Within LDA, H₅P₃O₁₀ in P1̄, triclinic is found to have a conventional cell volume (Z = 1) of 157.1 Å³ and a volume per atom of 8.728 Å³.

Within r²SCAN+rVV10, Ho₂Ni₂In in Cmmm, orthorhombic is found to have a conventional cell volume (Z = 2) of 194.9 Å³.

Within r²SCAN+rVV10, CsCu₂VTe₄ in C2, monoclinic is found to have a conventional cell volume (Z = 4) of 975.0 Å³ and a volume per atom of 30.47 Å³.

Within optB86b-vdW, NbMoSe₄ in P6̄m2, hexagonal is found to have a conventional cell volume (6 atoms) of 126.1 Å³.